Simulation summary

rVV10 gives Sn₂TiS₄Se₂ [P3̄m1, trigonal] a lowest optical phonon at the zone centre (negative if imaginary) of -94.83 cm⁻¹.

HSE06 gives Ga₂FeSi [P6₃/mmc, hexagonal] a lowest optical phonon at the zone centre (negative if imaginary) of 102.1 cm⁻¹.

r2SCAN predicts that AlB2-type TiB₂ ((101̄0) biaxial strain, ε = -1.2%) has a lowest optical phonon at the zone centre (negative if imaginary) of 528.3 cm⁻¹.

rev-vdW-DF2 gives BSe [R-3m] a lowest optical phonon at the zone centre (negative if imaginary) of 126.4 cm⁻¹, a mean lattice thermal conductivity at 300 K of 70.14 W/(m K), a lattice thermal conductivity across the c axis at 300 K of 103.7 W/(m K) and a mean lattice thermal conductivity at 300 K with a single isotope of each element of 141.3 W/(m K).

LDA gives AlNbO4 [F-43m] a lowest optical phonon at the zone centre (negative if imaginary) of 53.77 cm⁻¹.

PBEsol predicts that 1T-PdTe₂ (under uniaxial strain of -2.25% in the [0001] direction, other dimensions fixed) has a lowest optical phonon at the zone centre (negative if imaginary) of 81.69 cm⁻¹.

EAM (force field) gives Cu₅Ag [P4/mmm, tetragonal] (under uniaxial strain of +1.5% in the [110] direction, other dimensions fixed) a lowest optical phonon at the zone centre (negative if imaginary) of 74.48 cm⁻¹.

PET-OMat-S (machine-learned potential) gives Ga₂IrSc [Cmcm, orthorhombic] ([010] axis strained uniaxially by +1.5%) a lowest optical phonon at the zone centre (negative if imaginary) of 66.26 cm⁻¹.

r2SCAN+D3(BJ) predicts that SnAlSe₃ [P3̄1m, trigonal] has a lowest optical phonon at the zone centre (negative if imaginary) of 42.46 cm⁻¹.

SevenNet-0 (machine-learned potential) predicts that InPO₂S₂ [P1, triclinic] has a lowest optical phonon at the zone centre (negative if imaginary) of 70.06 cm⁻¹.

r2SCAN gives Sn₃NO₄F₃ [R3, rhombohedral] (under an applied pressure of 5 GPa) a lowest optical phonon at the zone centre (negative if imaginary) of 41.71 cm⁻¹.

PBEsol gives Cs2PoCl2Br4 [I4/mmm] a lowest optical phonon at the zone centre (negative if imaginary) of 11.97 cm⁻¹.

PBEsol predicts that Zn₂HgBeMg₂Te₆ [C2, monoclinic] (sheared by +2.25% between the [100] and [010] axes) has a lowest optical phonon at the zone centre (negative if imaginary) of 33.13 cm⁻¹.

PBEsol gives SnSr₂O₂SeS [Cm, monoclinic] ((100) biaxial strain, ε = -1%) a lowest optical phonon at the zone centre (negative if imaginary) of 86.80 cm⁻¹, a mean electronic relative permittivity of 5.654 and a long-wavelength refractive index (mean over directions) of 2.378.

r2SCAN gives Ga₄N₂PAs [I4̄, tetragonal] a lowest optical phonon at the zone centre (negative if imaginary) of 121.5 cm⁻¹, a mean lattice thermal conductivity at 300 K of 44.36 W/(m K), a lattice thermal conductivity across the c axis at 300 K of 45.46 W/(m K), a lattice thermal conductivity along the c axis at 300 K of 42.15 W/(m K) and a mean lattice thermal conductivity at 300 K with a single isotope of each element of 45.84 W/(m K).

r2SCAN+D3(BJ) predicts that In₂ZnGeO₆ [P3̄m1, trigonal] (in the unit cell of ZnGa₂GeO₆) has a lowest optical phonon at the zone centre (negative if imaginary) of -69.77 cm⁻¹.

SG4 predicts that GaCuAuMg [F4̄3m, cubic] has a lowest optical phonon at the zone centre (negative if imaginary) of 87.94 cm⁻¹.

PET-MAD-S 1.6 (machine-learned potential) predicts that PtS [P4₂/mmc, tetragonal] (sheared by +1.5% between the [110] and [001] axes) has a lowest optical phonon at the zone centre (negative if imaginary) of 106.9 cm⁻¹.

HSE06 predicts that ZrCdAg₂O₄ [I4̄, tetragonal] has a lowest optical phonon at the zone centre (negative if imaginary) of 40.84 cm⁻¹.

MACE-MPA-0 (machine-learned potential) predicts that Ga₆InP₄Sb₃ [Cm, monoclinic] has a lowest optical phonon at the zone centre (negative if imaginary) of 44.87 cm⁻¹.

PET-OMat-S (machine-learned potential) gives Sr₄GeS₅ [I4, tetragonal] (under an applied pressure of 2 GPa) a lowest optical phonon at the zone centre (negative if imaginary) of 43.09 cm⁻¹.

PBEsol predicts that Al₃GaN₄ [P4̄3m, cubic] ((001) biaxial strain, ε = +0.75%) has a lowest optical phonon at the zone centre (negative if imaginary) of 241.1 cm⁻¹, a mean lattice thermal conductivity at 300 K of 113.6 W/(m K), a lattice thermal conductivity across the c axis at 300 K of 113.7 W/(m K), a lattice thermal conductivity along the c axis at 300 K of 113.4 W/(m K) and a mean lattice thermal conductivity at 300 K with a single isotope of each element of 118.9 W/(m K).

HSE06 predicts that Rh₂TaMg [Fm3̄m, cubic] has a lowest optical phonon at the zone centre (negative if imaginary) of 153.9 cm⁻¹.

MACE-MPA-0 (machine-learned potential) predicts that CoSn2 [Fm-3m] (+0.5% biaxial strain in the (001) plane) has a lowest optical phonon at the zone centre (negative if imaginary) of 143.7 cm⁻¹.

PET-OMat-S (machine-learned potential) predicts that HfTa2CN2 [Immm] has a lowest optical phonon at the zone centre (negative if imaginary) of 95.66 cm⁻¹.

PBEsol gives ZrMoN [P4/nmm] (at 4 GPa) a lowest optical phonon at the zone centre (negative if imaginary) of 137.4 cm⁻¹.

PET-OMat-S (machine-learned potential) predicts that Ca₄N₂ClI [P6̄m2, hexagonal] ([112̄0] axis strained uniaxially by -3%) has a lowest optical phonon at the zone centre (negative if imaginary) of 57.62 cm⁻¹.

r2SCAN predicts that Ga4AlP4As [Imm2] has a lowest optical phonon at the zone centre (negative if imaginary) of 72.66 cm⁻¹, a mean electronic relative permittivity of 9.264 and a long-wavelength refractive index (mean over directions) of 3.044.

PBEsol predicts that VMgO₃ [Cmcm, orthorhombic] has a lowest optical phonon at the zone centre (negative if imaginary) of 89.45 cm⁻¹.

PET-OMAD-S (machine-learned potential) gives AsAlNP [P2221] a lowest optical phonon at the zone centre (negative if imaginary) of -262.6 cm⁻¹.

r2SCAN predicts that Mn₃VNb₂ [P4/mmm, tetragonal] has a lowest optical phonon at the zone centre (negative if imaginary) of 107.7 cm⁻¹.

HSE06 gives 27R-SiC ([11̄00] axis strained uniaxially by -3%) a lowest optical phonon at the zone centre (negative if imaginary) of 100.8 cm⁻¹.